PBEsol+DMFT gives tetragonal ZrNbAl [P4/nmm] a γel of 7.428 mJ/(mol K²).